First-principles data

BeSnP2 (#156)
functional: r²SCAN
volume of the unit cell: 73.68 Å³
number of atoms in the cell: 4
volume per atom: 18.42 Å³